DFT results

Sc₃Ir₂PdSn₃ [P6̄2m]; DFT-r2SCAN; elastic stiffness constant C11 243 GPa; elastic stiffness constant C12 112 GPa; elastic stiffness constant C13 97.9 GPa; elastic stiffness constant C33 151 GPa; elastic stiffness constant C44 83.0 GPa
Ag(BF4)2 [C2/m]; r²SCAN+rVV10 (remark: has imaginary modes); wavenumber of the most imaginary phonon mode -34 cm-1; phonon cut-off frequency ν_max 1273 cm-1; maximum longitudinal phonon frequency at the Gamma point 1266 cm-1
KZnAs [P6₃/mmc]; r²SCAN+SOC (remark: The undoped crystal's own electrons and holes change the coefficient by 10 μV/K or more up to 10¹⁸ per cm³ at 900 K, and the second set's often at heavier doping and lower temperature too. Those values hang on the gap, and on giving electrons and holes the same relaxation time. r2SCAN usually makes a gap too narrow. HSE06 gives these bands a gap of 1.15 eV); thermoelectric power of the undoped crystal at 600 K -399 μV K⁻¹; thermoelectric power of the undoped crystal at 900 K -278 μV K⁻¹
Mg₃Rh₂Cu [Cmmm]; DFT-r2SCAN; elastic stiffness constant C44 79.3 GPa; elastic stiffness constant C55 78.6 GPa; elastic stiffness constant C66 41.4 GPa
CrGeTe4 [Imma]; r²SCAN+rVV10; Cr 3d contribution to N(EF) in states per eV per Cr atom 0.25; Ge 4s contribution to N(EF) in states per eV per Ge atom 0.090; Ge 4p contribution to N(EF) in states per eV per Ge atom 0.12; Te 5s contribution to N(EF) in states per eV per Te atom 0.009; Te 5p contribution to N(EF) in states per eV per Te atom 0.68
Fr3PoF8 [I-42m]; DFT-r2SCAN; total ms (with SOC) 0.99 μB per formula unit
Cd₂HgSSe₂ [I4̄m2]; DFT-PBEsol; E_f -0.4 eV atom⁻¹
ScCoRhIn [F4̄3m]; DFT-r2SCAN; elastic stiffness constant C11 194 GPa; elastic stiffness constant C12 100 GPa; elastic stiffness constant C44 82.7 GPa